{"formula": "Ti2ON", "sg": "P4/mmm, tetragonal", "xc": "r²SCAN", "net magnetization [μ_B/atom]": 0.00}
{"formula": "Ti3O4", "sg": "I4/mmm, tetragonal", "xc": "r²SCAN", "bulk modulus K [GPa]": 233}
{"formula": "Y7ScO12", "sg": "C2/c", "xc": "r2SCAN, harmonic", "maximum phonon frequency (r2SCAN) [1/cm]": 630, "lowest phonon frequency at cell-doubling wave vectors from r2SCAN (negative values denote imaginary modes) [1/cm]": 71, "upper-to-lower edge frequency ratio of the lowest phonon band gap (r2SCAN, 1 if no gap)": 1.05, "volumetric heat capacity at 298 K in the harmonic approximation (r2SCAN) [MJ/(m³·K)]": 2.284}
{"formula": "Li2AgIn", "sg": "F-43m, cubic", "xc": "r²SCAN", "mean atoms-in-molecules (AIM) basin volume for Li [Å3]": 3.9, "mean atoms-in-molecules (AIM) basin volume for Ag [Å3]": 30.5, "mean atoms-in-molecules (AIM) basin volume for In [Å3]": 31.8}